Formula, Space group, System, Functional, Lattice strain perpendicular to the (001) planes [%]
SrFe₂Se₄, "I4/m, no. 87", (001) plane strained biaxially by +0.8%, DFT-PBEsol, -0.303
T-yttrium orthoniobate, -, (001) plane strained biaxially by +2%, DFT-r2SCAN, -1.226
MgCdTe₂, "P-4m2, no. 115", (001) plane strained biaxially by +2.4%, DFT-r2SCAN, -3.365
tetragonal SrTiO3, I4/mcm, -1% biaxial strain in the (001) plane, DFT-PBEsol, 0.727